DFT results

| compound | space group | case | method | result |
|---|---|---|---|---|
| TaCuGa2 | P4/mmm | - | DFT (LDA) | lowest optical-branch frequency at the BZ center (negative for an imaginary mode) 109.5 1/cm |
| Si7Ge9 | P3m1 | +0.8% uniaxial strain along [0001] | DFT-PBEsol | lowest optical-branch frequency at the BZ center (negative for an imaginary mode) 36.70 1/cm |
| Ti2RuPtGa2 | P-6m2 | - | DFT-PBEsol | lowest optical-branch frequency at the BZ center (negative for an imaginary mode) 40.20 1/cm; phonon-limited basal-plane resistivity at 300 K 32.35 μΩ cm; c-axis electron-phonon resistivity at 300 K 24.16 μΩ cm; EPC constant λ 0.529; mean free path of electrons at 300 K 4.192 nm |
| ordered CaCuAs0.5Sb0.5 | P-6m2 | biaxially strained by -1.2% in the (10-10) plane | MACE-MPA-0 (machine-learned potential) | lowest optical-branch frequency at the BZ center (negative for an imaginary mode) 52.67 1/cm |
| rock-salt SnTe | Fm-3m | +2% biaxial strain in the (111) plane | PBEsol+SOC | lowest optical-branch frequency at the BZ center (negative for an imaginary mode) -31.74 1/cm |
| Bi2 Se6 Sr3 | R-3m | - | r²SCAN+D3(BJ) | lowest optical-branch frequency at the BZ center (negative for an imaginary mode) 22.86 1/cm |
| ZrRhPdAu | Pmmm | +1.6% uniaxial strain along [010], other dimensions held | DFT-HSE06 | lowest optical-branch frequency at the BZ center (negative for an imaginary mode) 105.2 1/cm |
| C3 Nb1 Si1 W1 | P3m1 | biaxially strained by -1.6% in the (10-10) plane | DFT-PBEsol | lowest optical-branch frequency at the BZ center (negative for an imaginary mode) 77.95 1/cm |